DFT results

Formula & Space group & Functional & Energy relative to the I-4 order [meV/atom] \\
\hline
orthorhombic Cu2ZnGeTe4 & Aem2 & DFT (PBEsol) & 42.42 \\